Simulation summary

crystal & space group & method & result \\
\hline
tetragonal La2Hf2O5Te2 & I4/mmm, No. 139 & r2SCAN+rVV10 shifted to the HSE06 gap & long-wavelength limit of the optical refractive index n_∞ 2.48; optical dielectric constant 6.16; refractive index n (λ = 589 nm) 2.75; optical birefringence (λ → ∞) 0.054; refractive-index anisotropy at 589 nm 0.191; photon energy at which the direct absorption coefficient reaches 1 μm⁻¹ 2.20 eV \\
monoclinic C14H10N4O6 & P2_1/c, No. 14 & r2SCAN+rVV10 shifted to the HSE06 gap & long-wavelength limit of the optical refractive index n_∞ 1.90; optical dielectric constant 3.60; refractive index n (λ = 589 nm) 2.02; optical birefringence (λ → ∞) 0.501; refractive-index anisotropy at 589 nm 0.684; Abbe number V_d 6.4 \\
Sc2RhAl & F-43m & r2SCAN shifted to the HSE06 gap & long-wavelength limit of the optical refractive index n_∞ 4.85; optical dielectric constant 23.5; refractive index n (λ = 589 nm) 7.10; photon energy at which the direct absorption coefficient reaches 1 μm⁻¹ 1.29 eV; theoretical energy difference ΔE (absorption onset minus band gap) 0.60 eV; photon energy at which the direct absorption coefficient reaches 10 μm⁻¹ 1.30 eV \\
Y2Te3 & P-1 & r2SCAN shifted to the HSE06 gap with spin–orbit coupling & long-wavelength limit of the optical refractive index n_∞ 2.84; optical dielectric constant 8.04; refractive index n (λ = 589 nm) 3.61; optical birefringence (λ → ∞) 0.052; refractive-index anisotropy at 589 nm 0.154; photon energy at which the direct absorption coefficient reaches 1 μm⁻¹ 1.92 eV \\
InAl3P4 & P-43m & r2SCAN shifted to the HSE06 gap & long-wavelength limit of the optical refractive index n_∞ 2.77; optical dielectric constant 7.68; refractive index n (λ = 589 nm) 2.99; photon energy at which the direct absorption coefficient reaches 1 μm⁻¹ 2.61 eV; theoretical energy difference ΔE (absorption onset minus band gap) 0.21 eV; photon energy at which the direct absorption coefficient reaches 10 μm⁻¹ 3.75 eV \\
TlGeIO6 & P312 & r2SCAN shifted to the HSE06 gap & long-wavelength limit of the optical refractive index n_∞ 1.91; optical dielectric constant 3.64; refractive index n (λ = 589 nm) 1.96; optical birefringence (λ → ∞) 0.004; refractive-index anisotropy at 589 nm 0.022; Abbe number V_d 22 \\
monoclinic Tl2(OH)Br & P2_1/m, No. 11 & r2SCAN+rVV10 shifted to the HSE06 gap & long-wavelength limit of the optical refractive index n_∞ 2.34; optical dielectric constant 5.50; refractive index n (λ = 589 nm) 2.53; optical birefringence (λ → ∞) 0.101; refractive-index anisotropy at 589 nm 0.142; photon energy at which the direct absorption coefficient reaches 1 μm⁻¹ 2.73 eV \\
monoclinic C9H8O2S & P2_1, No. 4 & r2SCAN+rVV10 shifted to the HSE06 gap & long-wavelength limit of the optical refractive index n_∞ 1.80; optical dielectric constant 3.25; refractive index n (λ = 589 nm) 1.86; optical birefringence (λ → ∞) 0.104; refractive-index anisotropy at 589 nm 0.124; Abbe number V_d 19 \\
BaH2I & Fmmm & r2SCAN+rVV10 shifted to the HSE06 gap & long-wavelength limit of the optical refractive index n_∞ 1.92; optical dielectric constant 3.68; refractive index n (λ = 589 nm) 1.98; optical birefringence (λ → ∞) 0.064; refractive-index anisotropy at 589 nm 0.065; Abbe number V_d 22 \\
rhombohedral NaRuF6 & R-3, No. 148 & r2SCAN shifted to the HSE06 gap & long-wavelength limit of the optical refractive index n_∞ 1.61; optical dielectric constant 2.59; refractive index n (λ = 589 nm) 1.64; optical birefringence (λ → ∞) 0.005; refractive-index anisotropy at 589 nm 0.005; Abbe number V_d 26 \\
trigonal Nb3SBrCl6 & P3m1, No. 156 & r2SCAN+rVV10 shifted to the HSE06 gap & long-wavelength limit of the optical refractive index n_∞ 2.53; optical dielectric constant 6.40; refractive index n (λ = 589 nm) 2.25; optical birefringence (λ → ∞) 0.388; refractive-index anisotropy at 589 nm 0.429; photon energy at which the direct absorption coefficient reaches 1 μm⁻¹ 1.71 eV \\
monoclinic CuAsO4 & C2/m, No. 12 & r2SCAN+rVV10 shifted to the HSE06 gap & long-wavelength limit of the optical refractive index n_∞ 2.33; optical dielectric constant 5.44; refractive index n (λ = 589 nm) 2.74; optical birefringence (λ → ∞) 0.825; refractive-index anisotropy at 589 nm 1.268; photon energy at which the direct absorption coefficient reaches 1 μm⁻¹ 2.49 eV \\
rhombohedral Li2AgSbBr6 & R3, No. 146 & r2SCAN+rVV10 shifted to the HSE06 gap & long-wavelength limit of the optical refractive index n_∞ 2.22; optical dielectric constant 4.95; refractive index n (λ = 589 nm) 2.37; optical birefringence (λ → ∞) 0.008; refractive-index anisotropy at 589 nm 0.008; Abbe number V_d 10 \\
tetragonal NaLuCr2O8 & I-4m2, No. 119 & r2SCAN shifted to the HSE06 gap & long-wavelength limit of the optical refractive index n_∞ 2.14; optical dielectric constant 4.58; refractive index n (λ = 589 nm) 2.24; optical birefringence (λ → ∞) 0.117; refractive-index anisotropy at 589 nm 0.124; Abbe number V_d 15 \\
monoclinic Bi2MgMnSe4Br2 & C2/m, No. 12 & r2SCAN+rVV10 shifted to the HSE06 gap & long-wavelength limit of the optical refractive index n_∞ 2.90; optical dielectric constant 8.40; refractive index n (λ = 589 nm) 3.31; optical birefringence (λ → ∞) 0.359; refractive-index anisotropy at 589 nm 0.550; photon energy at which the direct absorption coefficient reaches 1 μm⁻¹ 2.28 eV \\
RbLiWBr6 & C2/c & r2SCAN+U+rVV10 shifted to the HSE06 gap & long-wavelength limit of the optical refractive index n_∞ 1.96; optical dielectric constant 3.84; refractive index n (λ = 589 nm) 2.09; optical birefringence (λ → ∞) 0.036; refractive-index anisotropy at 589 nm 0.076; photon energy at which the direct absorption coefficient reaches 1 μm⁻¹ 1.44 eV \\